CaY<sub>2</sub>F<sub>8</sub> in C2/m; GGA-PBEsol; lowest ω<sub>opt</sub>(Γ) (< 0 if imaginary) 64.32 cm-1; average electronic part of the relative permittivity 2.249; zero-frequency electronic refractive index (directional average) 1.500
Na4Pa3NpN8 in R-3m; r²SCAN; effective density of states in the valence band at 300 K 1.1e+20 cm^-3; energy offset ΔE to the next same-spin valence band 0.27 eV; energy spacing ΔE between the α- and β-spin valence-band tops 0.81 eV
Mn<sub>3</sub>Al<sub>9</sub>Si in P6<sub>3</sub>/mmc, T = 600 K; r²SCAN; median MFP of heat-carrying phonons 14 nm; median phonon group velocity (heat-carrying modes) 4.1 km s⁻¹; κ-weighted median phonon relaxation time 2.8 ps
Hf<sub>4</sub>RhZn<sub>3</sub> in P4/mmm; r²SCAN; mean imaginary dielectric constant ε₂ due to interband transitions at wavelengths of 800 to 2500 nm 32
PdRu7Ge4 in P-3m1; MACE-MPA-0 (machine-learned potential); E<sub>form</sub> -0.04 eV/atom
NiCrO(PO<sub>4</sub>) in C2/c, T = 300 K; r2SCAN+U; phonon frequency below which 50% of the heat is carried 94 cm-1; phonon frequency below which 90% of the heat is carried 226 cm-1
Ba<sub>3</sub>Zn<sub>9</sub>Al<sub>2</sub> in Immm; r²SCAN; unscreened free-electron (Drude) plasma energy 3.18 eV; unscreened plasma energy (minimum over polarisation directions) 2.56 eV; lowest plasmon energy ħω_pl 10.53 eV; plasmonic figure of merit −ε′/ε″ at 633 nm 0.32; α<sub>s</sub> (opaque sample) 36 %; T<sub>lum</sub> (film thickness 10 nm) 23 %
cobalt monoboride (CoB) in I4<sub>1</sub>/amd, under biaxial strain of +0.5% in the (001) plane; HSE; DOS near E<sub>F</sub> (about ±0.2 eV) 0.262 states/eV per atom; strain-induced change in total energy 0.707 meV per atom; mean in-plane stress σ<sub>∥</sub> (positive = tensile) 3.022 GPa